DFT results

formula, symmetry, functional, remark, largest imaginary phonon frequency [cm⁻¹], maximum phonon wavenumber [cm⁻¹]
orthorhombic Nd3SbO7, Cmcm, r2SCAN, has imaginary modes, -40, 758
orthorhombic Sr3Hf2O7, Ccce, r2SCAN, has imaginary modes, -77, 822